orthorhombic VSnSb (Fmmm), Sb-121 Moessbauer spectrometry by r²SCAN -> Sb isomer shift δ (vs. InSb) -0.55 mm/s, Sb quadrupole interaction eQV_zz -5.91 mm/s, principal EFG component V_zz at the Sb site 13.5 ×10²¹ V/m², asymmetry parameter of the electric field gradient at Sb 0.96